Computed values

At the PBE+D3(BJ) level, a sheet of 3R-WS2 (R3m) (4 layers) shows an energy of cleavage of 0.6 J/m^2.

According to PET-OMat-S+D3(BJ) (machine-learned potential), a sheet of Sn2PtS2Se4 (Cm) (2 layers) has an energy of cleavage of 0.4 J/m^2.

At the PBE+D3(BJ) level, a two-dimensional (2D) nanosheet of TaSe₂ (No. 194) (4 monolayers) shows an energy of cleavage of 0.6 J/m^2.

At the PBE+D3(BJ) level, a two-dimensional (2D) nanosheet of ZrTe₂ (No. 164) (1-layer slab) shows an energy of cleavage of 0.6 J/m^2.